Cu2AgZn in Fm-3m, No. 225 | DFT-PBE | volume of the conventional unit cell (16 atoms): 225.1 Å³